Compound & Space group & Functional & Remark & Result \\
\hline
LaV$_3$O$_9$ & #20 & DFT-r2SCAN & signs depend on the cell's orientation & piezoelectric modulus d$_{14}$ -9.7 pC/N; piezoelectric modulus d$_{25}$ -3.6 pC/N; piezoelectric modulus d$_{36}$ 3.6 pC/N \\
AgCuFe2O4 & P-6m2 & r2SCAN+U and HSE06 & signs depend on the cell's orientation & piezoelectric modulus d$_{22}$ 0.0 pC/N \\